First-principles data

LiLaCu2P2 (P-3m1) was studied in mBEEF, where its density of states N(E) averaged over approximately EF ± 0.4 eV equals 0.069 states/eV per atom.
Within r2SCAN+U, Ba2LaFeO6 (Fm-3m) is found to have a critical temperature for antiferromagnetic order of 3.9 K, a mean-field estimate of the ordering temperature of 11 K, a paramagnetic Curie temperature θp of -48 K and a width of the magnon spectrum of 5.1 meV.